Simulation summary

PBEsol, with HSE06's band energies gives stannite-type CuZn2GaSe4 (carriers: electrons) an acoustic phonons' share of the electrons' resistance, to the nearest 5% of 0.00 % and an electrons' density-of-states mass on HSE06's bands of 0.13 mₑ.
PBEsol, with HSE06's band energies gives GaSiO3 (space group P-31m) an acoustic phonons' share of the electrons' resistance, to the nearest 5% of 5 %, a momentum relaxation time of electrons of 39 fs, an electron mobility from full matrix elements, along the best axis of 200 cm²/(V s), a size of the Seebeck coefficient with 10¹⁸ electrons per cm³, by that model of 320 μV/K, an electrons' density-of-states mass on HSE06's bands of 0.39 mₑ and an electron mobility in the basal plane, where the crystal is tetragonal, trigonal or hexagonal of 160 cm²/(V s).
PBEsol, with HSE06's band energies gives BaCeN2 (space group P63/mmc) an acoustic phonons' share of the electrons' resistance, to the nearest 5% of 0.00 %, a momentum relaxation time of electrons of 29 fs, an electron mobility from full matrix elements, along the best axis of 100 cm²/(V s), a size of the Seebeck coefficient with 10¹⁸ electrons per cm³, by that model of 460 μV/K, an electrons' density-of-states mass on HSE06's bands of 1.18 mₑ and an acoustic phonons' share of the holes' resistance, to the nearest 5% of 0.00 %.